{"compound": "LiCu2BP2O8(OH)2", "space_group": "C2/c", "method": "HSE06", "calculated smallest direct gap [eV]": 4.27}
{"compound": "Ni2In-type SrF2", "space_group": "P6_3/mmc", "system": "under an applied pressure of 6 GPa", "method": "HSE06", "(V − V0)/V0 [%]": -7.910}
{"compound": "La3Pd3In2Sn", "space_group": "Amm2", "method": "r²SCAN", "per-atom electron population of the occupied La(5d) states": 2.1, "mean energy of the filled lanthanum 5d states measured from the Fermi level [eV]": -2.16, "per-atom electron population of the occupied La(4f) states": 0.2, "mean energy of the filled lanthanum 4f states measured from the Fermi level [eV]": -1.67, "per-atom electron population of the occupied Pd(4d) states": 9.2, "mean energy of the filled palladium 4d states measured from the Fermi level [eV]": -3.23}
{"compound": "I-42d CuGaSe2(110) on Fm-3m HgF2(110)", "method": "r2SCAN+rVV10", "work of interfacial separation [J/m^2]": 1.42, "shortest interfacial contact distance [Å]": 1.83}
{"compound": "SrCaNi", "space_group": "P2_1/m", "method": "r2SCAN+rVV10", "plasma energy [eV]": 2.54, "√⟨v_F²⟩ [×10⁵ m/s]": 3.18, "interconnect figure of merit ρλ [×10⁻¹⁶ Ω m²]": 27.6, "minimum plasma energy ħω_p [eV]": 2.34, "plasma frequency along the direction where it is highest [eV]": 2.69, "ρλ along the most favorable axis [×10⁻¹⁶ Ω m²]": 25.3}
{"compound": "Ni2SbTe", "space_group": "P-3m1", "method": "r2SCAN+rVV10", "density of states at the Fermi level [per eV per atom]": 0.58}
{"compound": "Ag3InGa2Se6", "space_group": "I-4", "method": "r2SCAN+rVV10", "formation energy from the elements [eV per atom]": -0.51}
{"compound": "RbGaMo2O8", "space_group": "P-3m1", "method": "HSE06", "calculated smallest direct gap [eV]": 5.59, "calculated band gap including spin-orbit coupling [eV]": 5.54}
{"compound": "HfZrCoIr", "space_group": "F-43m", "method": "r²SCAN", "imaginary dielectric function ε2 (interband only) at 0.5 eV": 48, "imaginary dielectric function ε2 (interband only) at 0.75 eV": 38, "imaginary dielectric function ε2 (interband only) at 1 eV": 26, "imaginary dielectric function ε2 (interband only) at 1.25 eV": 22, "imaginary dielectric function ε2 (interband only) at 1.5 eV": 16, "imaginary dielectric function ε2 (interband only) at 2 eV": 14}
{"compound": "K4PuF10", "space_group": "C2/m", "method": "r2SCAN+U", "ΔE_hull [meV atom⁻¹]": 19, "mass per unit volume [g/cc]": 3.76}
{"compound": "CaPd6Pt6", "space_group": "Immm", "method": "r²SCAN", "plasma energy [eV]": 4.02, "√⟨v_F²⟩ [×10⁵ m/s]": 3.15, "interconnect figure of merit ρλ [×10⁻¹⁶ Ω m²]": 10.8, "minimum plasma energy ħω_p [eV]": 3.67, "plasma frequency along the direction where it is highest [eV]": 4.49, "ρλ along the most favorable axis [×10⁻¹⁶ Ω m²]": 9.42}
{"compound": "Co3Ni", "space_group": "P-6m2", "system": "at 4 GPa", "method": "mTASK", "mean density of states in a window of roughly ±0.2 eV centred on EF [states/eV per atom]": 0.653, "Fermi velocity averaged over the Fermi surface [10⁵ m/s]": 4.346, "near-EF spin polarization [%]": -66.44, "maximum spin magnetic moment on a single atom [μ_B]": 1.905}
{"compound": "KPdPS4", "space_group": "P42/mnm", "system": "at 300 K", "method": "r2SCAN+rVV10", "a-axis lattice thermal conductivity of a single 100 nm grain [W/m·K]": 1.4, "lattice thermal conductivity along the b axis within a single 100 nm grain [W/m·K]": 1.4, "lattice contribution to the thermal conductivity along c within one grain of size 100 nm [W/m·K]": 0.31}
{"compound": "HfRuGa", "space_group": "P-62m", "system": "(10-10) surface, 12.1 Å film", "method": "r²SCAN", "mean density of states in a window of roughly ±0.2 eV centred on EF [states/eV per atom]": 0.550}
{"compound": "Na2ZnCl4", "space_group": "Cmmm", "method": "BEEF-vdW", "average volume per atom [Å3/atom]": 24.5}
{"compound": "Na2TlSbS4", "space_group": "P-42_1c", "method": "r2SCAN+rVV10 shifted to the HSE06 gap", "refractive index at 589 nm (E ⊥ c)": 2.58, "RI at 589 nm (along c)": 2.50}